Computed values

- molybdenum phosphide [P-6m2], [1-100] axis strained uniaxially by +2.4%: rVV10 density of states N(E) averaged over approximately EF ± 0.2 eV 0.460 states/eV per atom, avg. Fermi velocity vF 5.437 10⁵ m/s, E_strain 6.755 meV per atom, stress along the uniaxial loading direction (positive for tension) 6.016 GPa
- ZrFeAl5 [P4/mmm]: r2SCAN meta-GGA average imaginary part of the interband relative permittivity (800–2500 nm) 25
- Ti5Se6Te4 [P-3m1]: r2SCAN+rVV10 ΔEf -1.11 eV per atom
- CoCu6Al7 [P2/m]: r2SCAN meta-GGA Co-site bond length averaged over the 8 nearest neighbours 2.470 Å
- In2Ga2Se3Te [Cm], biaxially strained by +2% in the (100) plane, cell otherwise fixed: r2SCAN+D3(BJ) lowest optical phonon frequency at Γ (imaginary shown as negative) 43.90 cm^-1
- Ag2In2GeS6 [Cc]: r2SCAN meta-GGA Froehlich coupling parameter of the electron polaron 0.834, electron polaron stabilization energy 21 meV, electron polaron mass 0.28 m_e, dimensionless Fröhlich hole–phonon coupling constant 1.86, polaron binding energy Ep (holes) 46 meV, polaron-renormalized hole effective mass 1.6 m_e
- Lu0.5Sc0.5VO4 [I41/amd], random alloy: HSE06 hybrid DFT calculated band gap including spin-orbit coupling 4.30 eV, calculated bandgap bowing coefficient b 0.08 eV
- Ca4BiTe2Br [I4/mmm]: GAM ΔEf -1.09 eV per atom
- Li2TeCl6 [P-31m]: r2SCAN meta-GGA Eg (r2SCAN, no SOC) 2.93 eV
- SrAu2SnS4 [I222]: HSE06 + SOC intrinsic Seebeck coefficient at 900 K with DOS scattering -344 μV K⁻¹
- Rb2LiNbSe4 [Fddd]: r2SCAN+rVV10 elastic shear modulus 6 GPa, Young's modulus 16 GPa
- Co2GaGe2 [P-3m1]: r2SCAN meta-GGA ωp 3.97 eV, root mean square (RMS) electron velocity on the Fermi surface 5.24 ×10⁵ m/s, product of resistivity and mean free path 16.7 ×10⁻¹⁶ Ω m², minimum plasma frequency 2.98 eV, maximum Drude plasma frequency 4.38 eV, best-axis ρλ 13.7 ×10⁻¹⁶ Ω m²